Calculated properties

r2SCAN meta-GGA run on tristrontium tellurate in #148 finished: elastic constant (C11) = 160 GPa, elastic constant (C12) = 66.7 GPa, elastic constant (C13) = 73.6 GPa, elastic constant (C33) = 130 GPa, elastic constant (C44) = 32.6 GPa, elastic constant (C14) = 0.3 GPa
r2SCAN meta-GGA run on La₂Rh₃IrGe₄ in #115 finished: elastic constant (C11) = 230 GPa, elastic constant (C12) = 98.8 GPa, elastic constant (C13) = 89.6 GPa, elastic constant (C33) = 167 GPa, elastic constant (C44) = 83.2 GPa, elastic constant (C66) = 100 GPa